Computed values

Formula  Space group  Functional  Result
AgCu2Sn4  R-3m  HSE  volume of the conventional unit cell (hexagonal axes) 453.4 Å³; number of atoms in the cell 21
CsCl-type YTl  -  r²SCAN  unit cell volume 54.08 Å³; number of formula units Z 1
Rb2Ba2AsSb  #99  GGA-PBEsol  unit-cell volume (6 atoms) 273.0 Å³
CoNiCu6Al4  #12  EAM (force field)  unit cell volume (Z = 2) 320.7 Å³; volume per atom 13.36 Å³